{"formula": "RbCd2", "sg": "Imma", "case": "temperature: 100", "xc": "self-consistent phonons (a learned potential corrected by r²SCAN, on DFT's structure as the potential relaxed it when warm)", "vibrational entropy at 100 K by SCPH in a potential corrected to r2SCAN [J/(mol K)]": 88.2, "temperature from which it is stable by SCPH in a potential corrected to r2SCAN [K]": 0.0}